DFT results

monoclinic Ge$_3$Sn$_2$Te$_5$ (space group Cm, no. 8)
functional: PET-MAD-S 1.6 (machine-learned potential)
unit cell volume: 600.4 Å³
number of formula units Z: 2

rhombohedral As$_4$BIn$_3$ (space group R3m, no. 160)
functional: DFT (PBEsol)
unit-cell volume (hexagonal axes, 24 atoms): 589.1 Å³
volume per atom: 24.55 Å³

cubic Co$_4$MnSn (space group F-43m, no. 216)
functional: r2SCAN meta-GGA
unit cell volume: 315.8 Å³
number of formula units Z: 4

fluorite-type Ga$_2$Pt (space group Fm-3m, no. 225)
functional: DFT (PBEsol)
cell volume: 207.3 Å³
number of atoms in the cell: 12

tetragonal AlBiSb$_2$ (space group P-4m2, no. 115)
functional: r2SCAN+rVV10
volume of the unit cell (4 atoms): 142.4 Å³

orthorhombic AlPt$_3$SnZn$_3$ (space group Amm2, no. 38)
functional: MACE-MPA-0 (machine-learned potential)
volume of the unit cell: 252.8 Å³
number of atoms in the cell: 16
volume per atom: 15.80 Å³

YCd2NbO6 (space group R3)
functional: DFT (PBEsol)
unit cell volume (hexagonal axes, Z = 3): 391.8 Å³
volume per atom: 13.06 Å³

LiSnS2 (space group R-3m)
functional: r2SCAN meta-GGA
cell volume V (hexagonal axes, Z = 3): 233.4 Å³
volume per atom: 19.45 Å³

CuPt-ordered InGaSb2 (space group R3m)
functional: HSEsol
conventional cell volume (hexagonal axes): 371.8 Å³
number of atoms in the cell: 12

orthorhombic GaHf$_2$NY (space group Cmcm, no. 63)
functional: r2SCAN meta-GGA
volume of the unit cell: 355.6 Å³
number of formula units Z: 4
volume per atom: 17.78 Å³

monoclinic CPb$_2$Si$_7$ (space group Cm, no. 8)
functional: PET-MAD-S 1.6 (machine-learned potential)
unit-cell volume (20 atoms): 432.9 Å³
volume per atom: 21.65 Å³

TaNiTe (space group P21/m)
functional: r2SCAN+rVV10
unit cell volume (Z = 4): 236.3 Å³
volume per atom: 19.69 Å³

tetragonal NbO$_2$ (space group I4$_1$/amd, no. 141)
functional: r2SCAN meta-GGA
cell volume: 141.8 Å³
number of atoms in the cell: 12

orthorhombic Rh$_3$Sn$_5$Tb$_2$ (space group Cmc2$_1$, no. 36)
functional: r2SCAN meta-GGA
unit-cell volume: 840.8 Å³
number of formula units Z: 4
volume per atom: 21.02 Å³

cubic double perovskite Ba$_2$O$_6$ScTa
functional: r2SCAN meta-GGA
volume of the conventional unit cell (Z = 4): 558.8 Å³

SbRuO3 (space group P4mm)
functional: rSCAN
unit cell volume: 63.22 Å³
number of atoms in the cell: 5

Ti4RuGe (space group P-3m1)
functional: r2SCAN meta-GGA
volume of the unit cell: 373.0 Å³
number of formula units Z: 4

tetragonal HfMoPdTi (space group P4mm, no. 99)
functional: TM
unit cell volume (4 atoms): 66.75 Å³

orthorhombic IrMg$_3$Rh$_2$ (space group Cmmm, no. 65)
functional: r2SCAN+rVV10
volume of the unit cell: 175.3 Å³
number of atoms in the cell: 12

cubic BiGd$_3$ (space group Pm-3m, no. 221)
functional: r2SCAN meta-GGA
cell volume: 121.3 Å³
number of atoms in the cell: 4
volume per atom: 30.33 Å³

hexagonal Cl$_2$HLa (space group P6$_3$/mmc, no. 194)
functional: rev-vdW-DF2
conventional cell volume (Z = 2): 180.2 Å³

orthorhombic BMnO$_3$ (space group Pnma, no. 62)
functional: r2SCAN+U
conventional cell volume (20 atoms): 186.6 Å³
volume per atom: 9.330 Å³

tetragonal CaMg$_2$Pb (space group P4/mmm, no. 123)
functional: PET-MAD-S 1.6 (machine-learned potential)
cell volume (Z = 1): 111.1 Å³
volume per atom: 27.77 Å³

cubic CuS (space group F-43m, no. 216)
functional: r2SCAN meta-GGA
unit cell volume: 137.7 Å³
number of atoms in the cell: 8
volume per atom: 17.21 Å³